Simulation summary

WCr3B4 (Pc) | BEEF-vdW | cell volume V (16 atoms): 143.3 Å³
Cd6SnSeTe6 (Cm) | PBE | volume of the conventional unit cell: 817.3 Å³ | number of atoms in the cell: 28